When Al$_2$NbRh$_2$W (Imm2, No. 44) is calculated with SevenNet-l3i5 (machine-learned potential), the Voigt–Reuss–Hill shear modulus is 69.08 GPa, the Young's modulus (Voigt–Reuss–Hill average) is 188.0 GPa, the Poisson's ratio (Hill) is 0.360, the longitudinal wave velocity of the polycrystalline aggregate is 5.650 km/s, the transverse sound velocity v$_t$ of the polycrystalline aggregate is 2.639 km/s and the Debye temperature Θ$_D$ from the average sound velocity is 358.9 K.
We ran rev-vdW-DF2 on Ga$_5$InSe$_3$Te$_3$ (Cm, No. 8) and found that its cell volume per atom is 28.7 A^3/atom.
When AcC$_2$NaO$_6$ (Pmc2$_1$, No. 26) is calculated with DFT (r2SCAN), the m$_e$* (DOS) is 0.89 m0, the effective density of states in the conduction band at 300 K is 2.1e+19 cm⁻³, the energy separation between the two lowest conduction bands is 0.20 eV, the hole effective mass is 5.1 m0, the hole density-of-states effective mass is 7.0 m0 and the effective density of states at the valence band edge at 300 K is 4.7e+20 cm⁻³.
When Ni$_2$Pt$_5$V (Pbam, No. 55) is calculated with DFT (r2SCAN), the V-site μ$_{spin}$ magnitude (incl. SOC) is 0.99 μB, the Ni-site μ$_{spin}$ magnitude (incl. SOC) is 0.66 μB, the Pt-site μ$_{spin}$ magnitude (incl. SOC) is 0.13 μB and the net μ$_{spin}$ (SOC) is 0.70 μB per formula unit.
We ran r²SCAN+rVV10 on KGeBr3 (P21/m) and found that its bromine 4p band centre (filled states only, valence band top at zero) is -1.82 eV.
We ran MVS on Au$_2$Ba$_3$Hg$_2$Sb$_4$ (P$\bar{3}$m1, No. 164) and found that its calculated E$_{gap}$ is 0.00 eV.
We ran DFT (r2SCAN) on a-Y$_{0.8}$Al$_{0.2}$O$_{1.5}$/Si$_3$Ge (remark: a learned potential made the glass; this method failed its lab check) and found that its gate dielectric density is 4.629 g cm⁻³ and its high-frequency dielectric constant of the insulator is 3.567.
We ran HSE03 on Pt$_2$RhZn (I$\bar{4}$m2, No. 119) and found that its cell volume per atom is 14.4 A^3/atom.
We ran DFT-PBEsol on CoHfZn (Cmcm, No. 63) (+1.5% uniaxial strain along [100]) and found that its cell volume per atom is 14.6 A^3/atom.
We ran DFT (r2SCAN) on Co$_2$La$_2$Te (P6$_3$/mmc, No. 194) and found that its imaginary part of the interband dielectric function at 0.5 eV is 12, its imaginary part of the interband dielectric function at 0.75 eV is 7.3, its imaginary part of the interband dielectric function at 1 eV is 9.3, its imaginary part of the interband dielectric function at 1.25 eV is 13, its imaginary part of the interband dielectric function at 1.5 eV is 16 and its imaginary part of the interband dielectric function at 2 eV is 15.
We ran DFT-PBEsol on InO$_3$Sc (R3m, No. 160) and found that its softest optical mode frequency at q = 0 (negative if unstable) is 109.6 cm⁻¹.
We ran r²SCAN shifted to the HSE06 gap on EuGe$_2$KO$_6$ (C2/c, No. 15) and found that its principal index of refraction at λ = 589 nm with vibration direction 20° from c is 1.72, its RI at 589 nm (along b) is 1.75 and its index of refraction at 589 nm along a principal axis tilted 32° from a is 1.76.
When ScPt5P (P4/mmm) is calculated with DFT-PBEsol, the N(E) within ~0.2 eV of E$_F$ is 0.198 states/eV per atom, the Voigt–Reuss–Hill shear modulus is 86.23 GPa, the Young's modulus (Voigt–Reuss–Hill average) is 230.4 GPa, the elastic tensor component C$_{11}$ is 335.0 GPa, the elastic tensor component C$_{12}$ is 213.0 GPa and the elastic tensor component C$_{13}$ is 157.3 GPa.
We ran DFT (r2SCAN) on recoil-free γ-ray resonance absorption by ruthenium-99 in Ru$_3$Ta$_2$Y (P4/mmm, No. 123) and found that its ⟨δ⟩ relative to Ru metal is -0.03 mm/s.
We ran DFT-PBEsol on Zn6S2TeSe3 (P1) (+0.75% uniaxial strain along [001]) and found that its softest optical mode frequency at q = 0 (negative if unstable) is 54.12 cm⁻¹.
We ran DFT (r2SCAN) on wurtzite-derived N$_3$PZn$_2$ and found that its mean Bader charge on zinc atoms is 1.17 e, its mean Bader charge on phosphorus atoms is 3.53 e and its mean Bader charge on nitrogen atoms is -1.96 e.